We ran r²SCAN + SOC on BaCa$_{2}$PdO$_{5}$ (barium calcium palladium oxide) [No. 71] (remark: The undoped crystal's own electrons and holes change the coefficient by 10 μV/K or more up to 10²⁰ per cm³ at 300 K, up to 10²¹ at 600 K and up to 10²¹ at 900 K, and the second set's often at heavier doping and lower temperature too. Those values, of which some even have their sign reversed, hang on the overlap, and on giving electrons and holes the same relaxation time. r2SCAN can close a real gap. HSE06 gives these bands a gap of 1.29 eV) and found that its intrinsic Seebeck coefficient along the c axis at room temperature is -109 μV K⁻¹, its intrinsic Seebeck coefficient along the c axis at 600 K is -90 μV K⁻¹ and its intrinsic Seebeck coefficient along the c axis at 900 K is -41 μV K⁻¹.

When C$_{2}$H$_{9}$GaN$_{2}$ [No. 9] is calculated with r²SCAN+rVV10, the B/G is 1.70, the longitudinal sound velocity is 3.05 km/s, the transverse speed of sound is 1.75 km/s, the average sound velocity is 1.95 km/s, the Θ$_{D}$ is 280 K and the amorphous limit of the lattice thermal conductivity is 0.85 W/(m·K).

When Cs$_{3}$Ca$_{2}$CdF$_{9}$ (cesium calcium cadmium fluoride) [No. 164] is calculated with r²SCAN, the average Bader charge of Cs is 0.91 e, the average Bader charge of Ca is 1.67 e, the average Bader charge of Cd is 1.49 e and the average Bader charge of F is -0.84 e.

When YAgSeS [P21] is calculated with r²SCAN, the shear modulus of elasticity is 30.2 GPa, the Young modulus is 78.5 GPa, the Poisson's ratio ν is 0.30, the ρ is 5.50 g cm⁻³, the modulus of hydrostatic compression is 64.5 GPa and the universal anisotropy index A^U is 0.25.